rVV10 gives Pd3S3Se2Te in P3m1, #156 a unit cell volume of 181.9 Å³ and a number of formula units Z of 1.